Simulation summary

Calculations on C17H14ClN3O4 [#15] with r²SCAN+rVV10 yield a cell volume (Z = 4) of 1502 Å³. With GGA-PBE, we obtain for ZrNiZn [#189] a unit-cell volume of 141.7 Å³ and a number of formula units Z of 3. With PET-OMat-S (machine-learned potential), we obtain for Ti3Co4Al [#69] a volume of the conventional unit cell (32 atoms) of 412.2 Å³. Calculations on L10 VRh with r²SCAN yield a conventional cell volume of 26.89 Å³ and a number of atoms in the cell of 2. With PET-OMat-S (machine-learned potential), we obtain for Zr5AgSb3 [P63/mcm] a volume of the conventional unit cell of 388.5 Å³ and a number of formula units Z of 2. Calculations on Cd2ZnS2Te [#119] with PET-OMAD-S+D3(BJ) (machine-learned potential) yield a unit cell volume of 296.7 Å³ and a number of atoms in the cell of 12. With DFT-LDA, we obtain for MnFeCo6 [#123] (remark: doubtful) a cell volume (Z = 1) of 78.21 Å³. Calculations on Cd2ZnTe3 [#119] with r²SCAN yield a cell volume V of 392.6 Å³, a number of formula units Z of 2 and a volume per atom of 32.72 Å³.